Simulation summary

Compound & Symmetry & System & Theory & Result & experiment \\
\hline
AlTi$_{2}$N & #194 & spin-orbit: if heavy & DFT-r2SCAN & ρ(300 K) for 8 nm × 8 nm wire (r2SCAN, SOC-corrected where applicable) 29.0 μΩ cm & - \\
Bi$_{12}$SiO$_{20}$ & #197 & - & DFT-r2SCAN & convex hull distance ΔE$_{hull}$ 16 meV per atom; E$_{coh}$ 4.15 eV/atom; mass per unit volume 8.68 g cm⁻³; E$_{form}$ (SOC) -1.298 eV/atom & density 9.2 g/cm³ (sillenite) \\